Calculations on Ge5Se4Te (space group C2/m) with r2SCAN (remark: has imaginary modes; may be too low, without LO-TO splitting) yield a highest phonon frequency of 201 cm-1.
Calculations on AsCaP2 (space group P-1) with r2SCAN (remark: may be too low, without LO-TO splitting) yield a highest phonon frequency of 451 cm-1.
With r2SCAN, we obtain for CsH3Li2O3 (space group P2_1/m) a highest phonon frequency of 3822 cm-1, a mean phonon frequency of 748 cm-1, a Debye temperature of the mean phonon frequency of 1436 K, a widest phonon gap of 2812 cm-1, a zero point energy of 139.2 meV/atom and an isochoric specific heat at 298 K of 0.752 J/(g K).
With r2SCAN, we obtain for V6Ni16Si7 (space group Fm-3m) a highest phonon frequency of 493 cm-1, a mean phonon frequency of 241 cm-1, a Debye temperature of the mean phonon frequency of 463 K, a widest phonon gap of 66 cm-1, a zero point energy of 44.9 meV/atom and an isochoric specific heat at 298 K of 0.443 J/(g K).
Calculations on Br4S9V4 (space group P4/nmm) with r2SCAN+rVV10 yield a highest phonon frequency of 581 cm-1, a mean phonon frequency of 234 cm-1, a Debye temperature of the mean phonon frequency of 450 K, a widest phonon gap of 181 cm-1, a zero point energy of 43.6 meV/atom and an isochoric specific heat at 298 K of 0.459 J/(g K).
Calculations on Cu2O4W (space group P-1) with r2SCAN yield a highest phonon frequency of 932 cm-1, a highest longitudinal phonon frequency at gamma of 932 cm-1, a mean phonon frequency of 338 cm-1, a Debye temperature of the mean phonon frequency of 647 K, a widest phonon gap of 45 cm-1 and a zero point energy of 62.8 meV/atom.
With r2SCAN, we obtain for Al4O9Sr3 (space group P-1) a highest phonon frequency of 909 cm-1, a highest longitudinal phonon frequency at gamma of 909 cm-1, a mean phonon frequency of 404 cm-1, a Debye temperature of the mean phonon frequency of 775 K, a widest phonon gap of 37 cm-1 and a zero point energy of 75.1 meV/atom.
Calculations on Sb4Se7Sn (space group P-3m1) with r2SCAN+rVV10 (remark: may be too low, without LO-TO splitting) yield a highest phonon frequency of 207 cm-1.
With r2SCAN, we obtain for Cu3H2Mo2O10 (space group P-1) a highest phonon frequency of 3622 cm-1, a highest longitudinal phonon frequency at gamma of 3622 cm-1, a mean phonon frequency of 524 cm-1, a Debye temperature of the mean phonon frequency of 1005 K, a widest phonon gap of 2629 cm-1 and a zero point energy of 97.4 meV/atom.
With r2SCAN+rVV10, we obtain for BaAl2S4 (space group I422) a highest phonon frequency of 524 cm-1, a mean phonon frequency of 248 cm-1, a Debye temperature of the mean phonon frequency of 475 K, a widest phonon gap of 28 cm-1, a zero point energy of 46.1 meV/atom and an isochoric specific heat at 298 K of 0.472 J/(g K).
Calculations on S3Sr4Te (space group R-3m) with r2SCAN+rVV10 yield a highest phonon frequency of 275 cm-1, a highest longitudinal phonon frequency at gamma of 275 cm-1, a mean phonon frequency of 145 cm-1, a Debye temperature of the mean phonon frequency of 277 K, a widest phonon gap of 0 cm-1 and a zero point energy of 26.9 meV/atom.
Calculations on As2CaGa2O7 (space group R32) with r2SCAN yield a highest phonon frequency of 979 cm-1, a highest longitudinal phonon frequency at gamma of 979 cm-1, a mean phonon frequency of 355 cm-1, a Debye temperature of the mean phonon frequency of 681 K, a widest phonon gap of 210 cm-1 and a zero point energy of 66.1 meV/atom.